Computed values

Task: estimate the r²SCAN+rVV10 shifted to the HSE06 gap result for Fr₂RbNbTe₄ (space group No. 121).
Answer: refractive index at 589 nm (across c) 2.87 and refractive index at 589 nm (along c) 2.88

Task: estimate the r²SCAN+rVV10 shifted to the HSE06 gap result for LiPuI₃ (space group No. 11).
Answer: refractive index at 589 nm (at 20° from c) 1.86, refractive index at 589 nm (along b) 1.94 and refractive index at 589 nm (at 17° from a) 2.17

Task: estimate the r²SCAN+U shifted to the HSE06 gap result for Mg₂CoNpO₆ (space group No. 146).
Answer: refractive index at 589 nm (across c) 2.23 and refractive index at 589 nm (along c) 2.25

Q: What does r²SCAN shifted to the HSE06 gap give for NH₄Zn₄(NH₃)(PO₄)₃ (space group No. 2)?
A: The refractive index at 589 nm (at 52° from c) is 1.58, the refractive index at 589 nm (at 45° from b) is 1.59 and the refractive index at 589 nm (at 30° from a) is 1.59.

Task: estimate the r²SCAN+U+rVV10 shifted to the HSE06 gap result for CsMnIn₂Br₅ (space group No. 140).
Answer: refractive index at 589 nm (across c) 2.24 and refractive index at 589 nm (along c) 2.17

Task: estimate the r²SCAN+rVV10 shifted to the HSE06 gap result for H₂SeBr₆ (space group No. 15).
Answer: refractive index at 589 nm (at 7° from a) 2.38, refractive index at 589 nm (along b) 2.42 and refractive index at 589 nm (nearly perpendicular to the ab plane) 2.68

Task: estimate the r²SCAN+U shifted to the HSE06 gap result for Ca2NbWO6 (space group P21/c).
Answer: refractive index at 589 nm (nearly perpendicular to the ab plane) 1.87, refractive index at 589 nm (along b) 1.85 and refractive index at 589 nm (at 8° from a) 1.98

Q: What does r²SCAN+rVV10 shifted to the HSE06 gap give for Gd₂H₂IBr₃ (space group No. 156)?
A: The refractive index at 589 nm (across c) is 2.17 and the refractive index at 589 nm (along c) is 2.10.